DFT results

1. BaZnTi2O6 [C2/c]: r2SCAN shifted to the HSE06 gap refractive index in the long-wavelength limit 1.91, high-frequency dielectric constant 3.64, RI at 589 nm 1.95, long-wavelength refractive-index anisotropy 0.082, birefringence value (Δn) at λ = 589 nm 0.090, νd 31
2. SrSn₂Te₃ [Immm]: DFT (r2SCAN) band gap Eg neglecting spin-orbit coupling (r2SCAN) 0.79 eV
3. CaAl₃ [P6₃/mmc]: DFT (r2SCAN) worst-axis ρ0λ 16.9 ×10⁻¹⁶ Ω m²
4. PdGeS3 [C2/m], at 300 K: r2SCAN+rVV10 cubic anharmonic force as a percentage of the harmonic force at classical thermal displacements 16, Γ_4ph as a percentage of Γ_total for heat-carrying phonons 12, percentage of κ_lat carried by phonon coherences 1
5. orthoferrite SmFeO3 [Pnma], on the r2SCAN+U structure: CAM-B3LYP (remark: 4f levels left out) calculated direct band gap 6.71 eV; vs measured: optical gap = 2.06 eV
6. RbZn₄AsP₂ [P4/mmm]: DFT (r2SCAN) electron effective mass 0.24 m₀
7. Ca2Ni2O5 [Pbam], (100) surface: DFT (r2SCAN) work function φ 5.69 eV
8. Ir₂MgGa [Fm3̄m]: DFT (LDA) average volume per atom 13.8 Å³ per atom